Calculated properties

When W$_{3}$Cu [Pm$\bar{3}$n, no. 223] is calculated with DFT-PBEsol, the orientation-averaged linear thermal expansion coefficient α$_{L}$(300 K) is 6.613 ×10⁻⁶ K⁻¹, the Grüneisen parameter at 300 K is 2.078, the C$_{p}$ at 300 K is 98.24 J/(mol K) and the S_298.15 is 141.36 J/(mol K).

We ran DFT-r2SCAN on Ni$_{2}$PdSe$_{4}$ [Fd$\bar{3}$m, no. 227] and found that its hull distance is 13 meV per atom, its atomisation energy per atom is 3.71 eV per atom, its density of states at the Fermi energy is 0.45 per eV per atom, its unrenormalized Sommerfeld coefficient γ$_{0}$ is 7.42 mJ/(mol K²) and its theoretical density is 6.85 g cm⁻³.